r2SCAN run on C6 Ta5 Ti1 (P3̄m1) finished: volume of the unit cell = 132.0 Å³, number of formula units Z = 1
r2SCAN run on Tl2WCl6 (I4/mmm) finished: volume of the unit cell (Z = 2) = 488.7 Å³
rVV10 run on O2 S1 (C2/c) finished: volume of the unit cell = 167.6 Å³, number of atoms in the cell = 12, volume per atom = 13.97 Å³
PBE run on Ge5 N8 Sn1 (I4̄) finished: volume of the unit cell (28 atoms) = 344.7 Å³
PBEsol run on rocksalt ThN finished: volume of the unit cell = 134.6 Å³, number of formula units Z = 4
r2SCAN+rVV10 run on Cd1 K2 P2 Rb2 (R3̄m) finished: volume of the unit cell (hexagonal axes, Z = 3) = 786.2 Å³
r2SCAN+rVV10 run on Mo2 N4 P1 (R3̄m) finished: volume of the unit cell (hexagonal axes, 84 atoms) = 824.9 Å³
LDA run on Mg1 S1 (P6₃mc) finished: volume of the unit cell = 358.6 Å³, number of atoms in the cell = 16, volume per atom = 22.41 Å³
HISS run on Al1 Fe2 Mn1 (P4/mmm) (remark: doubtful) finished: volume of the unit cell (4 atoms) = 57.13 Å³, volume per atom = 14.28 Å³
PBEsol run on Ni (Fm3̄m) finished: volume of the unit cell (4 atoms) = 41.51 Å³
r2SCAN+rVV10 run on As3 Cl2 Li1 O4 (P1) finished: volume of the unit cell = 161.5 Å³, number of formula units Z = 1, volume per atom = 16.15 Å³
SevenNet-0 (machine-learned potential) run on Y2BiSbTe6 (Pm) finished: volume of the unit cell = 333.2 Å³, number of formula units Z = 1